Computed values

According to r2SCAN+rVV10, a (001)-oriented BaPRu surface (No. 129) has a work function Φ of 2.9 eV.

At the r2SCAN meta-GGA level, a (114)-oriented Au2Ga2Y surface (No. 139) shows a work function Φ of 4.0 eV.

At the DFT (PBE) level, a (100) film of CoPt2Ni3 (about 13 Å thick (on the ordered crystal's own axes)) shows a work function Φ of 5.2 eV.

At the DFT (PBEsol) level, the (010) surface of IrNiGe2 (P21/m) (7.2 Å film) shows a work function Φ of 4.8 eV.

According to DFT-LDA, a 2D sheet of 1T-iron(II) chloride (number of layers: 2) has a work function Φ of 5.7 eV.

At the DFT (PBEsol) level, a (001)-oriented As2CdFeNa2 surface (No. 115) (t_film = 7.2 Å) shows a work function Φ of 2.3 eV.

At the DFT (PBE) level, a (010)-oriented AlTa surface (No. 65) (t_film = 10.5 Å) shows a work function Φ of 4.1 eV.

At the r2SCAN meta-GGA level, a (130)-oriented BNbNi surface (No. 63) (spin polarization neglected) shows a work function Φ of 4.5 eV.

According to PBE+D3(BJ), a sheet of SnCuO2 (P4mm) (2 layers) (remark: doubtful) has a work function Φ of 4.9 eV.

At the DFT (PBE) level, a (10-10)-oriented LaPbRh surface (No. 189) shows a work function Φ of 3.0 eV.

At the r2SCAN meta-GGA level, a (110)-oriented MoNW surface (No. 10) (t_film = 7.4 Å) shows a work function Φ of 4.0 eV.

According to DFT (PBE), a (001)-oriented B20 cobalt monosilicide surface (t_film = 4.4 Å) has a work function Φ of 4.6 eV. In experiments on CoSi (P213), the work function is 4.87 eV (polycrystal).